When MgPd7Si2 in I4/mmm is calculated with DFT (r2SCAN), the Pd–Si nearest-neighbor distance is 2.39 Å and the Mg–Pd nearest-neighbor distance is 2.80 Å.